DFT results

| formula | space group | case | theory | remark | result |
|---|---|---|---|---|---|
| LaP₅ | P2₁/m | neutral missing P atom, site 2e at 0.56 0.25 0.34, P-rich | DFT (r2SCAN) | - | unrelaxed formation energy 1.79 eV |
| La3Ni2Pt2Ge4 | Immm | neutral Ge vacancy, site 4i at 0 0 0.45, Ge-rich | DFT (r2SCAN) | - | unrelaxed formation energy 2.15 eV; change of net moment 0.0 μB |
| FeB-type MnB | Pnma | neutral Mn vacancy, Mn-rich | DFT (r2SCAN) | - | unrelaxed formation energy 3.10 eV; change of net moment -2.8 μB |
| Ni₂SbTe₂ | P6₃/mmc | neutral missing Sb atom, Sb-rich | r2SCAN+rVV10 | - | unrelaxed formation energy 2.73 eV; change of net moment 0.0 μB |
| ZrGeO₄ | I4₁/a | neutral missing O atom, O-rich | DFT (r2SCAN) | - | unrelaxed formation energy 5.26 eV; change of net moment 0.0 μB |
| Co2Si-type Ni₂Ge | - | neutral missing Ni atom, site 4c at 0.17 0.25 0.56, Ni-rich | DFT (r2SCAN) | - | unrelaxed formation energy 0.73 eV; change of net moment 0.0 μB |
| Bi₂(CO₃)₃ | I2₁3 | neutral missing O atom, site 24c at 0.0 0.13 0.27, O-rich | DFT (r2SCAN) | - | unrelaxed formation energy 4.71 eV; change of net moment 0.0 μB |
| MnFe₃ | P6₃/mmc | neutral missing Mn atom, Mn-rich | DFT (r2SCAN) | Another defect let the crystal relax to a form that is 8 meV per atom lower, so the crystal may be unstable, though in a metal so small a gain may come from the sampling of k-points | unrelaxed formation energy 1.93 eV |